According to r²SCAN, Ca2MgAg2 [P4/mbm] has a plasma energy ħω_p of 5.07 eV, a √⟨v_F²⟩ of 6.91 ×10⁵ m/s, a resistivity–mean free path product (ρλ) of 14.5 ×10⁻¹⁶ Ω m², a minimum unscreened plasma frequency of 4.83 eV, a maximum Drude plasma frequency of 5.19 eV and a resistivity scaling figure of merit ρλ for the best axis of 14.0 ×10⁻¹⁶ Ω m².
According to r²SCAN+rVV10, non-crystalline SiPOx (Si:P = 81:19) (remark: a learned potential made the glass) has a dens. of 2.301 g/cm^3, an E of 62.653 GPa, an average cation coordination number of 4.026, an average bond length of 1.610 Å and an energy of formation from the elements of -2.814 eV/atom.
According to PBEsol, Zr2ZnIn [I4/mmm] has a DOS near EF (about ±0.2 eV) of 0.750 states/eV per atom, a Fermi-surface average of vF of 4.286 10⁵ m/s, a Voigt–Reuss–Hill shear modulus of 44.46 GPa, an E_Hill of 117.2 GPa, an elastic tensor component C11 of 151.9 GPa and an elastic tensor component C12 of 76.90 GPa.
At the r²SCAN level, ordered SrMg0.5Zn0.5 [R3m] shows an ab-plane electron-phonon resistivity at 300 K of 32.11 μΩ cm, a phonon contribution to the c-axis resistivity at 300 K of 40.77 μΩ cm, an EPC constant λ of 0.597 and a conduction-electron mean free path at 300 K of 4.872 nm.
According to r²SCAN, Mg3NpN4 [I4/mmm] has an energy separation to the next valence band of the same spin of 0.21 eV.
According to PBEsol, the Zr-Zn-Sn compound ZrZnSn2 [P4/mmm] has an elastic tensor component C13 of 76.99 GPa, an elastic tensor component C33 of 121.4 GPa, an elastic tensor component C44 of 39.90 GPa and a Voigt-Reuss-Hill Poisson ratio ν_VRH of 0.396.
At the WC level, the Ni-Pd-In compound NiPd8In5 [Amm2] (fixed NiAg8In5 cell) shows a DOS near EF (about ±0.4 eV) of 0.607 states/eV per atom.
According to r²SCAN+U, Ni3Mo2O8(SeO3) [P-1] has an elastic tensor component C11 of 224 GPa, an elastic tensor component C12 of 67.2 GPa, an elastic tensor component C13 of 86.5 GPa, an elastic tensor component C22 of 220 GPa, an elastic tensor component C23 of 83.0 GPa and an elastic tensor component C33 of 210 GPa.
According to r²SCAN+rVV10 with HSE06 band edges, tetragonal Bi2O2Te(101)/trigonal La2O3(01-11) has a VBO (film relative to the substrate) of 2.32 eV.
At the r²SCAN level, amorphous Co84Ta10W6 (remark: a learned potential made the glass; some cells are partly ordered; this method failed its lab check) shows a vibrational contribution to the thermal conductivity at 300 K of 0.75 W/m-K.
At the r²SCAN level, the La-Co-Ni-Ir compound La8CoNi2Ir [P2/m] shows a reflectance at 450 nm of 48 %, a reflectance at 550 nm of 50 %, a reflectance at 633 nm of 53 % and a reflectance at 650 nm of 53 %.
At the r²SCAN level, SnSc6Sb2Se3 [C2/m] shows an absorption cross section per particle volume (C_abs/V) for a small sphere immersed in water, 400 to 700 nm of 17 μm²/μm³ and an absorption cross section per particle volume (C_abs/V) for a small sphere immersed in water, 700 to 1350 nm of 8.4 μm²/μm³.